| formula | symmetry | functional | result |
|---|---|---|---|
| CoPd3Se8 | C2/m | r²SCAN+rVV10 | energy above the convex hull 4 meV atom⁻¹; cohesive energy per atom 3.66 eV per atom; DOS at E_F 0.25 per eV per atom; band-structure Sommerfeld coefficient γ_band 7.2 mJ/(mol K²); volumetric mass density 7.20 g cm⁻³ |
| TiNbN | Pmmn | r²SCAN | energy above the convex hull 77 meV atom⁻¹; cohesive energy per atom 6.53 eV per atom; DOS at E_F 0.49 per eV per atom; band-structure Sommerfeld coefficient γ_band 3.48 mJ/(mol K²); volumetric mass density 6.65 g cm⁻³ |
| CaAgIn6 | P4/mmm | r²SCAN | energy above the convex hull 44 meV atom⁻¹; cohesive energy per atom 2.62 eV per atom; DOS at E_F 0.33 per eV per atom; band-structure Sommerfeld coefficient γ_band 6.16 mJ/(mol K²); volumetric mass density 6.54 g cm⁻³ |
| trigonal LaPdPt2Si2 (lanthanum palladium platinum silicide) | No. 164 | r²SCAN | energy above the convex hull 64 meV atom⁻¹; cohesive energy per atom 5.81 eV per atom; DOS at E_F 0.38 per eV per atom; band-structure Sommerfeld coefficient γ_band 5.34 mJ/(mol K²); volumetric mass density 10.58 g cm⁻³; spin-orbit-corrected formation energy per atom -1.006 eV per atom |
| SrTiGe3 | P63/mmc | r²SCAN | energy above the convex hull 76 meV atom⁻¹; cohesive energy per atom 4.16 eV per atom; DOS at E_F 0.45 per eV per atom; band-structure Sommerfeld coefficient γ_band 5.25 mJ/(mol K²); volumetric mass density 5.58 g cm⁻³ |
| orthorhombic Ni8AlP2 (nickel aluminum phosphide) | No. 71 | r²SCAN | energy above the convex hull 84 meV atom⁻¹; cohesive energy per atom 4.74 eV per atom; DOS at E_F 0.53 per eV per atom; band-structure Sommerfeld coefficient γ_band 13.6 mJ/(mol K²); volumetric mass density 7.76 g cm⁻³ |
| Pu3HfO7 | Cmcm | r²SCAN | energy above the convex hull 10 meV atom⁻¹; cohesive energy per atom 6.88 eV per atom; DOS at E_F 0.57 per eV per atom; band-structure Sommerfeld coefficient γ_band 14.7 mJ/(mol K²); volumetric mass density 10.9 g cm⁻³; spin-orbit-corrected formation energy per atom -3.608 eV per atom |
| orthorhombic intermetallic BaPt2Al3 | No. 63 | r²SCAN | energy above the convex hull 0.0 meV atom⁻¹; cohesive energy per atom 5.00 eV per atom; DOS at E_F 0.34 per eV per atom; band-structure Sommerfeld coefficient γ_band 4.86 mJ/(mol K²); volumetric mass density 8.40 g cm⁻³; spin-orbit-corrected formation energy per atom -0.954 eV per atom |